Calculated properties

formula; space group; case; theory; remark; result
SiNF; Pmn21; valence-band holes; HSE06+SOC; -; "maximum power factor per unit relaxation time (PF/τ) at room temperature 10 ×10¹⁰ W/(m K² s); maximum power factor per unit relaxation time (PF/τ) at 600 K 28 ×10¹⁰ W/(m K² s); maximum power factor per unit relaxation time (PF/τ) at 900 K 46 ×10¹⁰ W/(m K² s)"
ilmenite-type zinc metastannate; -; conduction electrons; r2SCAN+SOC; -; "maximum power factor per unit relaxation time (PF/τ) at room temperature 2.0 ×10¹⁰ W/(m K² s); maximum power factor per unit relaxation time (PF/τ) at 600 K 5.4 ×10¹⁰ W/(m K² s); maximum power factor per unit relaxation time (PF/τ) at 900 K 9.7 ×10¹⁰ W/(m K² s)"
BaRh2Si9; C2/c; valence-band holes; HSE06+SOC; -; "maximum power factor per unit relaxation time (PF/τ) at room temperature 20 ×10¹⁰ W/(m K² s); maximum power factor per unit relaxation time (PF/τ) at 600 K 43 ×10¹⁰ W/(m K² s); maximum power factor per unit relaxation time (PF/τ) at 900 K 56 ×10¹⁰ W/(m K² s)"
Ba4TeSe3; Pmmm; valence-band holes; r2SCAN+SOC; -; "maximum power factor per unit relaxation time (PF/τ) at room temperature 10 ×10¹⁰ W/(m K² s); maximum power factor per unit relaxation time (PF/τ) at 600 K 28 ×10¹⁰ W/(m K² s); maximum power factor per unit relaxation time (PF/τ) at 900 K 42 ×10¹⁰ W/(m K² s)"
CdGa4Sb4Se; R3m; valence-band holes; HSE06+SOC; -; "maximum power factor divided by relaxation time at room temperature with a Seebeck coefficient magnitude of at least 100 μV/K 2.3 ×10¹⁰ W/(m K² s); maximum power factor divided by relaxation time at 600 K with a Seebeck coefficient magnitude of at least 100 μV/K 4.7 ×10¹⁰ W/(m K² s); maximum power factor divided by relaxation time at 900 K with a Seebeck coefficient magnitude of at least 100 μV/K 15 ×10¹⁰ W/(m K² s)"
titanium dioxide-B; -; conduction electrons; HSE06+SOC; -; "maximum power factor per unit relaxation time (PF/τ) at room temperature 9.6 ×10¹⁰ W/(m K² s); maximum power factor per unit relaxation time (PF/τ) at 600 K 22 ×10¹⁰ W/(m K² s); maximum power factor per unit relaxation time (PF/τ) at 900 K 30 ×10¹⁰ W/(m K² s)"
Ag2Sc2ZrS6; P-31m; valence-band holes; r2SCAN+SOC; The undoped crystal's own electrons and holes change the coefficient by 10 μV/K or more up to 10¹⁸ per cm³ at 900 K, and the second set's often at heavier doping and lower temperature too. Those values hang on the gap, and on giving electrons and holes the same relaxation time. r2SCAN usually makes a gap too narrow. HSE06 gives these bands a gap of 1.69 eV; "maximum power factor per unit relaxation time (PF/τ) at room temperature 30 ×10¹⁰ W/(m K² s); maximum power factor per unit relaxation time (PF/τ) at 600 K 58 ×10¹⁰ W/(m K² s); maximum power factor per unit relaxation time (PF/τ) at 900 K 86 ×10¹⁰ W/(m K² s)"
GaAlF6; R-3; valence-band holes; r2SCAN+SOC; The holes are so heavy that they may hop rather than move in bands, which the calculation assumes; "maximum power factor per unit relaxation time (PF/τ) at room temperature 21 ×10¹⁰ W/(m K² s); maximum power factor per unit relaxation time (PF/τ) at 600 K 28 ×10¹⁰ W/(m K² s); maximum power factor per unit relaxation time (PF/τ) at 900 K 27 ×10¹⁰ W/(m K² s)"
defect chalcopyrite CdAl2Se4; I-4; holes; r2SCAN+SOC; -; "maximum power factor per unit relaxation time (PF/τ) at room temperature 19 ×10¹⁰ W/(m K² s); maximum power factor per unit relaxation time (PF/τ) at 600 K 36 ×10¹⁰ W/(m K² s); maximum power factor per unit relaxation time (PF/τ) at 900 K 42 ×10¹⁰ W/(m K² s)"
Al2Ge2O7; P21/c; electrons; HSE06+SOC; -; "maximum power factor per unit relaxation time (PF/τ) at 600 K 7.2 ×10¹⁰ W/(m K² s); maximum power factor per unit relaxation time (PF/τ) at 900 K 13 ×10¹⁰ W/(m K² s)"
ZnIn2Se2S2; P1; valence-band holes; r2SCAN+SOC; -; maximum power factor divided by relaxation time at room temperature with a Seebeck coefficient magnitude of at least 100 μV/K 7.5 ×10¹⁰ W/(m K² s)
Ag2SnSiTe4; Fmm2; valence-band holes; r2SCAN+SOC; The undoped crystal's own electrons and holes change the coefficient by 10 μV/K or more up to 10¹⁸ per cm³ at 600 K and up to 10¹⁹ at 900 K, and the second set's often at heavier doping and lower temperature too. Those values, of which some even have their sign reversed, hang on the gap, and on giving electrons and holes the same relaxation time. r2SCAN usually makes a gap too narrow. HSE06 gives these bands a gap of 0.70 eV; "maximum power factor per unit relaxation time (PF/τ) at room temperature 14 ×10¹⁰ W/(m K² s); maximum power factor per unit relaxation time (PF/τ) at 600 K 39 ×10¹⁰ W/(m K² s); maximum power factor per unit relaxation time (PF/τ) at 900 K 60 ×10¹⁰ W/(m K² s)"
BaSrCaMgSi2O8; P3m1; conduction electrons; HSE06+SOC; -; "maximum power factor divided by relaxation time at room temperature with a Seebeck coefficient magnitude of at least 100 μV/K 2.7 ×10¹⁰ W/(m K² s); maximum power factor divided by relaxation time at 600 K with a Seebeck coefficient magnitude of at least 100 μV/K 9.3 ×10¹⁰ W/(m K² s)"
Be2PN3; Cmc21; valence-band holes; HSE06+SOC; -; "maximum power factor per unit relaxation time (PF/τ) at room temperature 10 ×10¹⁰ W/(m K² s); maximum power factor per unit relaxation time (PF/τ) at 600 K 37 ×10¹⁰ W/(m K² s); maximum power factor per unit relaxation time (PF/τ) at 900 K 62 ×10¹⁰ W/(m K² s)"
LiSrBi; Pnma; conduction electrons; r2SCAN+SOC; The undoped crystal's own electrons and holes change the coefficient by 10 μV/K or more up to 10¹⁸ per cm³ at 600 K and up to 10¹⁹ at 900 K, and the second set's often at heavier doping and lower temperature too. Those values hang on the gap, and on giving electrons and holes the same relaxation time. r2SCAN usually makes a gap too narrow; maximum power factor divided by relaxation time at room temperature with a Seebeck coefficient magnitude of at least 100 μV/K 11 ×10¹⁰ W/(m K² s)
InNbB2O6; Pmn21; conduction electrons; HSE06+SOC; -; maximum power factor divided by relaxation time at room temperature with a Seebeck coefficient magnitude of at least 100 μV/K 4.9 ×10¹⁰ W/(m K² s)
Hg4CdTeSe4; I-4m2; holes; r2SCAN+SOC; The undoped crystal's own electrons and holes change the coefficient by 10 μV/K or more up to 10¹⁹ per cm³ at 300 K, up to 10²⁰ at 600 K and up to 10²⁰ at 900 K, and the second set's often at heavier doping and lower temperature too. Those values, of which some even have their sign reversed, hang on the gap, and on giving electrons and holes the same relaxation time. r2SCAN can close a real gap; "maximum power factor per unit relaxation time (PF/τ) at room temperature 4.3 ×10¹⁰ W/(m K² s); maximum power factor per unit relaxation time (PF/τ) at 600 K 14 ×10¹⁰ W/(m K² s); maximum power factor per unit relaxation time (PF/τ) at 900 K 28 ×10¹⁰ W/(m K² s)"
rhodium sulfate; R-3; conduction electrons; r2SCAN+SOC; The electrons are so heavy that they may hop rather than move in bands, which the calculation assumes; "maximum power factor per unit relaxation time (PF/τ) at room temperature 8.9 ×10¹⁰ W/(m K² s); maximum power factor per unit relaxation time (PF/τ) at 600 K 8.2 ×10¹⁰ W/(m K² s); maximum power factor per unit relaxation time (PF/τ) at 900 K 7.4 ×10¹⁰ W/(m K² s)"
BaMgH4; Cmcm; conduction electrons; HSE06+SOC; -; "maximum power factor per unit relaxation time (PF/τ) at room temperature 10 ×10¹⁰ W/(m K² s); maximum power factor per unit relaxation time (PF/τ) at 600 K 29 ×10¹⁰ W/(m K² s); maximum power factor per unit relaxation time (PF/τ) at 900 K 51 ×10¹⁰ W/(m K² s)"
NaH2AsO4·H2O; P21/m; valence-band holes; r2SCAN+SOC; The holes are so heavy that they may hop rather than move in bands, which the calculation assumes; "maximum power factor per unit relaxation time (PF/τ) at room temperature 11 ×10¹⁰ W/(m K² s); maximum power factor per unit relaxation time (PF/τ) at 600 K 12 ×10¹⁰ W/(m K² s); maximum power factor per unit relaxation time (PF/τ) at 900 K 12 ×10¹⁰ W/(m K² s)"
YSc3(BO3)4; P-1; valence-band holes; r2SCAN+SOC; -; "maximum power factor per unit relaxation time (PF/τ) at room temperature 21 ×10¹⁰ W/(m K² s); maximum power factor per unit relaxation time (PF/τ) at 600 K 29 ×10¹⁰ W/(m K² s); maximum power factor per unit relaxation time (PF/τ) at 900 K 30 ×10¹⁰ W/(m K² s)"
calcium metagermanate perovskite; Pnma; valence-band holes; r2SCAN+SOC; -; "maximum power factor per unit relaxation time (PF/τ) at room temperature 19 ×10¹⁰ W/(m K² s); maximum power factor per unit relaxation time (PF/τ) at 600 K 42 ×10¹⁰ W/(m K² s); maximum power factor per unit relaxation time (PF/τ) at 900 K 49 ×10¹⁰ W/(m K² s)"
CaTiTeO6; P-31c; conduction electrons; HSE06+SOC; -; "maximum power factor per unit relaxation time (PF/τ) at room temperature 8.5 ×10¹⁰ W/(m K² s); maximum power factor per unit relaxation time (PF/τ) at 600 K 18 ×10¹⁰ W/(m K² s); maximum power factor per unit relaxation time (PF/τ) at 900 K 22 ×10¹⁰ W/(m K² s)"
La2Te2S; Cmc21; valence-band holes; HSE06+SOC; -; "maximum power factor per unit relaxation time (PF/τ) at room temperature 6.5 ×10¹⁰ W/(m K² s); maximum power factor per unit relaxation time (PF/τ) at 600 K 15 ×10¹⁰ W/(m K² s); maximum power factor per unit relaxation time (PF/τ) at 900 K 21 ×10¹⁰ W/(m K² s)"